Calculated properties

Formula  Symmetry  Case  Functional  Result
InAl11O17  P63/mmc  -  r2SCAN  minimum aluminum–oxygen bond distance d_min 1.71 Å; minimum indium–oxygen bond distance d_min 2.91 Å
barium europium niobium oxide Ba3EuNb2O9  P-3m1, No. 164  -  HSE06  calculated E_gap 0.44 eV
LiSr2InBr6  R3  -  r2SCAN+rVV10  main component V_zz of the EFG tensor at Li 0.006 ×10²¹ V/m²; EFG asymmetry parameter η at the Li site 0.00; absolute value of eQV_zz/h at the lithium nucleus 0.0060 MHz; highest zero-field quadrupole resonance frequency of the Li nuclei 0.003 MHz; main component V_zz of the EFG tensor at In 1.62 ×10²¹ V/m²; EFG asymmetry parameter η at the In site 0.00
ordered CaMgSi0.5Ge0.5  Pmc2_1, No. 26  -  MACE-MPA-0 (machine-learned potential)  modulus of rigidity (Hill average) 36.10 GPa; Young's modulus (Voigt–Reuss–Hill average) 87.47 GPa; Voigt-Reuss-Hill Poisson ratio ν_VRH 0.211; polycrystalline longitudinal sound velocity 5.994 km/s; polycrystalline transverse sound velocity 3.626 km/s; Debye temperature Θ_D from the average sound velocity 418.8 K
titanium sulfide Ti3S4  C2/m, No. 12  -  HSE06  calculated spin-resolved band gap (one channel) 0.77 eV
neptunium plutonium oxide NpPuO6  P-1, No. 2  -  r2SCAN+rVV10  distance to the convex hull 49 meV per atom; cohesive energy 6.01 eV/atom; ρ 9.28 g/cm³; formation energy per atom including spin-orbit coupling -2.855 eV/atom
O5TeZn2  C2/c, No. 15  at T = 600 K  r2SCAN  median heat-carrier MFP 4.9 nm; median phonon group velocity (heat-carrying modes) 2.6 km/s; median relaxation time τ of the heat carriers 1.7 ps
zinc nickel manganese fluoride ZnNiMnF6  P-31c, No. 163  -  r2SCAN+U  average Bader volume of Zn 8.5 Å^3; average Bader volume of Ni 8.7 Å^3; average Bader volume of Mn 10.2 Å^3; average Bader volume of F 13.2 Å^3
Nb-Zn compound Nb4Zn3  P6/mmm, No. 191  -  LDA  cell volume per atom 15.4 Å3/atom
CGe2Mn2Sc2  I4/mmm, No. 139  -  r2SCAN  minimum manganese–carbon bond distance d_min 1.99 Å; minimum scandium–carbon bond distance d_min 2.28 Å; minimum manganese–germanium bond distance d_min 2.72 Å
sodalite-type Al6Ca4O12S  I-43m, No. 217  at T = 300 K  r2SCAN  isotopically pure lattice thermal conductivity 4.8 W/mK; volumetric heat capacity at constant volume 1.83 MJ/(m³ K); anharmonic phonon line width in % of frequency (heat-capacity-weighted average) 1.9; third-order force as a percentage of the second-order force for classical thermal displacements 15
MnNi9Si2  P4/mmm  -  r2SCAN  shear modulus μ 105 GPa; Young's modulus (Y) 270 GPa; Poisson's ratio (μ) 0.29; ρ 8.29 g/cm³; inverse volume compressibility 218 GPa; Ranganathan–Ostoja-Starzewski anisotropy index 0.83
molybdenum vanadium carbide Mo4V2C3  P31m, No. 157  -  SevenNet-l3i5 (machine-learned potential)  lowest zone-centre optic mode frequency (negative when imaginary) 134.5 cm-1
cesium neptunium selenide Cs3NpSe4  Cmmm, No. 65  -  r2SCAN+rVV10  Np-projected spin moment magnitude from a calculation with spin-orbit coupling 2.38 μ_B
Fe-Zn-Al compound Fe7ZnAl4  P-3m1, No. 164  -  r2SCAN  spin polarisation of the current 81 %
strontium bismuth titanium oxide Sr2Bi4Ti5O18  P1, No. 1  -  r2SCAN  calculated min. direct gap 2.67 eV; calculated E_g (with SOC) 2.59 eV